Formula & Symmetry & Functional & Result \\
\hline
trigonal ordered Sn$_{0.25}$Si$_{0.75}$O$_2$ & #143 & GGA-PBEsol & conventional cell volume (12 atoms) 210.4 Å³ \\
tetragonal HfPtAg$_2$ & #139 & LDA & conventional cell volume (8 atoms) 131.3 Å³ \\